DFT results

- delafossite ScCuO$_2$ in No. 166, +4.5% biaxial strain in the (11-20) plane: HSE06 hybrid DFT strain component in the direction normal to (11-20) -2.733 %